Computed values

formula & symmetry & method & calculated band gap [eV] \\
\hline
Sr3Ga2Si2 & Immm & r2SCAN meta-GGA & 0.00 \\